Calculated properties

monoclinic Pd5Se4 (P21/c) by r²SCAN -> volume of the unit cell (Z = 2) 338.6 Å³, volume per atom 18.81 Å³
LuPtSn (P-62m) by PET-OMAD-S (machine-learned potential) -> volume of the unit cell 183.6 Å³, number of atoms in the cell 9
Ca2RhPt3As4 (P-4m2) by r²SCAN -> volume of the unit cell 189.2 Å³, number of atoms in the cell 10
trigonal MgZn5Se2Te4 (P3m1) by AM05 -> volume of the unit cell 326.2 Å³, number of formula units Z 1
monoclinic K2FeF5·H2O (C2/c) by r2SCAN+U -> volume of the unit cell (44 atoms) 596.6 Å³
TiCoRh (P2/c) by r²SCAN (remark: doubtful: it relaxed to a cell whose proportions differ from the given one's by over 8%) -> volume of the unit cell 322.8 Å³, number of atoms in the cell 24
cubic CrSeI (F-43m) by r²SCAN -> volume of the unit cell 1332 Å³, number of formula units Z 16, volume per atom 27.76 Å³
RbAuC2 (P42/mmc) by r²SCAN -> volume of the unit cell 213.8 Å³, number of atoms in the cell 8
3R-CuInO2 by HSE06 -> volume of the unit cell (hexagonal axes, Z = 3) 164.5 Å³
monoclinic WPO5 (C2/c) by PBEsol -> volume of the unit cell 363.0 Å³, number of formula units Z 4, volume per atom 12.96 Å³
Ta3Ir12Ge2 (C222) by r²SCAN -> volume of the unit cell 1030 Å³, number of atoms in the cell 68
orthorhombic Zn4SiN4 (Pnma) by r²SCAN -> volume of the unit cell (Z = 4) 477.4 Å³
Ga5Al3As8 (Cm) by PBEsol -> volume of the unit cell 735.9 Å³, number of atoms in the cell 32
cubic perovskite CaVO3 by PBEsol -> volume of the unit cell (Z = 1) 53.51 Å³
tetragonal AuZr2 (I4/mmm) by SevenNet-0 (machine-learned potential) -> volume of the unit cell 128.7 Å³, number of formula units Z 2, volume per atom 21.44 Å³
TaAu5 (P4/mmm) by EAM (force field) (remark: doubtful: it relaxed to a cell whose proportions differ from the given one's by over 8%) -> volume of the unit cell 104.0 Å³, number of atoms in the cell 6, volume per atom 17.33 Å³
monoclinic CoNiSi2 (P21) by PBEsol -> volume of the unit cell (Z = 2) 86.29 Å³
Li7CuFe2O10 (P-1) by r2SCAN+U -> volume of the unit cell 166.0 Å³, number of atoms in the cell 20
cubic YScRuPt (F-43m) by r²SCAN -> volume of the unit cell (16 atoms) 296.6 Å³, volume per atom 18.54 Å³
tetragonal Sr3BaS4 (P4/mmm) by PBEsol+D3 -> volume of the unit cell 221.5 Å³, number of formula units Z 1
monoclinic Ga7BSe20 (Cm) by rev-vdW-DF2 -> volume of the unit cell (Z = 2) 1371 Å³
hexagonal TaN (P63/mmc) by PBE -> volume of the unit cell (4 atoms) 43.63 Å³, volume per atom 10.91 Å³
millerite (NiS) (R3m) by PBEsol -> volume of the unit cell (hexagonal axes, Z = 9) 237.4 Å³
tetragonal Al2Cu (I41/amd) by r²SCAN -> volume of the unit cell 177.3 Å³, number of atoms in the cell 12